First-principles data

| Formula | Space group | Theory | Volume-normalised absorption cross-section of a small spherical particle in water over 400–700 nm [μm²/μm³] | Volume-normalised absorption cross-section of a small spherical particle in water over 700–1350 nm [μm²/μm³] |
|---|---|---|---|---|
| CuAu3Zn2 | No. 65 | r²SCAN | 25 | 0.68 |
| hexagonal Laves phase LuRe2 | - | r²SCAN | 13 | 3.4 |
| Hf2TiInN | No. 123 | r²SCAN | 11 | 5.6 |
| In3Se | No. 166 | r2SCAN+rVV10 | 12 | 4.2 |
| Sc3GaB4 | Pmmm | r²SCAN | 15 | 8.9 |
| SrCaPdSi3 | Fmmm | r²SCAN | 14 | 8.3 |
| MnAuAl | No. 194 | r²SCAN | 12 | 5.2 |
| PtAuGa2 | C2/m | r²SCAN | 17 | 6.7 |
| DyPdTl | P-62m | r²SCAN | 15 | 6.0 |
| LaScPd2Ge2 | No. 164 | r²SCAN | 15 | 8.7 |
| Pt2Ga5 | No. 15 | r²SCAN | 10 | 3.3 |
| Sc3RhIr2Sn3 | No. 189 | r²SCAN | 9.7 | 5.6 |
| Mg2PdSn | No. 194 | r²SCAN | 13 | 4.4 |
| La2Rh3CuP4 | No. 115 | r²SCAN | 17 | 7.7 |
| BaPd3Ga2 | P6/mmm | r²SCAN | 22 | 5.0 |
| Ca6Ag2Ga | No. 69 | r²SCAN | 57 | 5.3 |